Computed values

Sc2GaN3 [I4/mmm], under biaxial strain of -1% in the (001) plane
functional: HSE06
computed energy band gap: 1.48 eV

LaCrS3 [Pnma]
functional: r2SCAN
magnetic moment per atom: 0.00 μB per atom